First-principles data

Calculations on Zr8Co2IrCu (space group C222, no. 21) with DFT (r2SCAN) yield an electrons per atom (filled shells, Cu 3d) of 9.6 and a band centre from the Fermi level (filled shells, Cu 3d) of -3.82 eV.
Calculations on GeTeSe (space group P1, no. 1) with r2SCAN + spin-orbit coupling yield a r2SCAN gap with the coupling of 0.29 eV.